PdSiTe3 [C2/m, No. 12] by r2SCAN+rVV10 => volume of the unit cell 595.4 Å³, number of formula units Z 4
Cs2Sr2Cl3Br3 [P-4m2] by MACE-MPA-0 (machine-learned potential) => cell volume 404.6 Å³, number of atoms in the cell 10